Formula	Space group	Case	measured	Functional	Remark	Result
trigonal Cu2 In3	P-3m1, No. 164	point defect Zn_In (11-fold site), on 1 of 18 sublattice sites	-	r²SCAN	-	energy of substitution -0.10 eV
monoclinic B2 S4 Sn1(100) slab	P2_1/c, No. 14	S termination above Sn	-	r²SCAN	-	surface energy σ 0.17 J m⁻²
rhombohedral Al2 B2 Ba1 O7	R32, No. 155	point defect Vac_O, 18f site, fractional coordinates 0.03, 0.57, 0.93	-	DD-RSH-CAM	-	trap level Et − Ev (0/+2) 4.79 eV; trap depth Ec − Et (0/+2) 4.45 eV; trap level Et − Ev (-1/0) 8.38 eV; trap depth Ec − Et (-1/0) 0.87 eV
hexagonal boron nitride	-	Be_B–Vac_B center	-	PBE0	Be_B–v_B(0) can rearrange into a lower defect; Be_B–v_B(0) has rearranged away from the named sites; Be_B–v_B can rearrange into a lower defect; v_B can rearrange into a lower defect	pair binding energy (Be_B[0] + Vac_B[0] ⇌ (Be_B–Vac_B)[0], energy released on pairing) 2.37 eV
SrMnHf2N4	Cmcm	-	-	r²SCAN	-	calculated bandgap 0.00 eV
tetragonal Ce1 Ge2 Ni1 Ru1	P4/nmm, No. 129	-	-	r²SCAN	-	N_5d(EF) of Ce in states/(eV·Ce atom) 0.47; N_4f(EF) of Ce in states/(eV·Ce atom) 1.17; N_3d(EF) of Ni in states/(eV·Ni atom) 0.35; N_4d(EF) of Ru in states/(eV·Ru atom) 0.46; N_4s(EF) of Ge in states/(eV·Ge atom) 0.026; N_4p(EF) of Ge in states/(eV·Ge atom) 0.25
tetragonal Au2 S2 Sr1	I4_1/amd, No. 141	point defect Au_i	-	HSE06	-	trap level Et − Ev (-3/-2) 2.41 eV; trap depth Ec − Et (-3/-2) 0.01 eV
PbSe2	I4/mcm	electrons	-	HSE06 + spin-orbit coupling	-	maximum power factor divided by relaxation time at 300 K 3.9 ×10¹⁰ W/(m K² s); maximum power factor divided by relaxation time at 600 K 12 ×10¹⁰ W/(m K² s); maximum power factor divided by relaxation time at 900 K 21 ×10¹⁰ W/(m K² s)
SrCuCrSe3	P21/m	-	-	HSE06	-	calculated bandgap 1.04 eV
tetragonal Au1 Cs2 Cu1 H6	I4/mmm, No. 139	-	-	r²SCAN	-	ΔEf -0.16 eV/atom
BaSr3Ge2	Pmc21	-	-	r²SCAN	-	ion-clamped dielectric constant 13.9; ε_ion 15.2; refractive index 3.72; birefringence δ 0.196; below-gap reflectance 0.333; electronic polarizability 40.8 Å³ per formula unit
CuPtSnS4	Imma	-	-	r²SCAN	-	N_3d(EF) of Cu in states/(eV·Cu atom) 0.11; N_5d(EF) of Pt in states/(eV·Pt atom) 0.79; N_5s(EF) of Sn in states/(eV·Sn atom) 0.093; N_5p(EF) of Sn in states/(eV·Sn atom) 0.042; N_3p(EF) of S in states/(eV·S atom) 0.27
orthorhombic yttrium monoaluminate (YAlO3)	Pnma, No. 62	point defect Y_Al, at the allowed chemical potentials that minimize its formation energy	-	r2SCAN with HSE06 band edges	further charges may be stable	defect formation energy ΔHD,q (q = +1, EF = EV) 1.87 eV; defect formation energy ΔHD,q (q = 0, EF = EV) 2.77 eV; defect formation energy ΔHD,q (q = -1, EF = EV) 9.43 eV; defect formation energy ΔHD,q (q = -2, EF = EV) 16.36 eV; defect formation energy ΔHD,q (q = -3, EF = EV) 23.48 eV; defect formation energy ΔHD,q (q = -4, EF = EV) 30.46 eV
SrPt2Zn3	P6/mmm	-	-	r²SCAN	-	shortest Pt–Zn bond length 2.60 Å; shortest Sr–Pt bond length 3.06 Å
Mg2Pd2Si3	C2/m	-	-	r²SCAN	-	avg. Bader charge (Mg) 1.62 e; avg. Bader charge (Pd) -1.40 e; avg. Bader charge (Si) -0.15 e
ilmenite-type cadmium metastannate	-	ε_[1-100] = +2.4%, uniaxial	unstrained CdSnO3 (ilmenite, R-3): band gap 3.07 eV	GW (G0W0 from HSE06)	-	calculated bandgap 2.99 eV
orthorhombic Au1 O2 Rb1	Cmcm, No. 63	-	-	r²SCAN	-	ΔEf -0.89 eV/atom
Mg2STe	P3m1	-	-	r²SCAN	-	lowest zone-centre optic mode frequency (negative when imaginary) 66.80 cm^-1
hexagonal Ca4 F1 O12 P3 Sr1	P6_3, No. 173	for T = 600 K	-	r²SCAN	-	phonon frequency below which 50% of the heat is carried 66 cm^-1; phonon frequency below which 90% of the heat is carried 323 cm^-1
monoclinic Mo1 O3 Sn1	Pc, No. 7	-	-	r2SCAN+rVV10	-	average volume per atom 13.3 Å³ per atom
stannite-type Cu2CdSiTe4	-	-	a = 6.12, c = 11.79 Å (tetragonal), density 5.86 g/cm³ (stannite, 300 K, X-ray)	PBEsol	-	lattice parameter a 6.097 Å; length of lattice vector c 11.78 Å; crystal density 5.901 g/cc; mean nearest-neighbour distance 2.581 Å
CuAl2-type Ta2Ni	-	-	-	r²SCAN	-	N_5d(EF) of Ta in states/(eV·Ta atom) 0.84; N_3d(EF) of Ni in states/(eV·Ni atom) 0.41
tetragonal zinc indium telluride (ZnIn2Te4)	P-42m, No. 111	-	-	r2SCAN+rVV10	-	in-plane (ab) electron effective mass 0.24 mₑ; electron effective mass along c 0.22 mₑ
monoclinic Ag2 Au3 In2(001) slab	C2/m, No. 12	13.2 Å slab	-	r²SCAN	-	electron work function 4.02 eV